First-principles data

orthorhombic ZnTeO<sub>3</sub> (space group Pnma) | r2SCANh | theoretical minimum direct band gap: 4.56 eV | theoretical energy gap including spin-orbit interaction: 4.38 eV | crystal density: 6.57 g/cc | ΔE vs. competing phases: 71 meV/atom; vs experimental value: ZnTeO3 (Pbca): density = 5.31 g/cm³ (experimental, not X-ray density)
NaPb2NpTe4 (space group P2/m) | HSE06 | theoretical minimum direct band gap: 1.67 eV
monoclinic LiCa<sub>3</sub>Si<sub>2</sub>N<sub>5</sub> (space group C2/c) | HSE06 | theoretical minimum direct band gap: 3.66 eV | theoretical energy gap including spin-orbit interaction: 3.66 eV
monoclinic K<sub>3</sub>Sc<sub>2</sub>MoO<sub>6</sub> (space group C2/m) | HSE06 | theoretical minimum direct band gap: 2.93 eV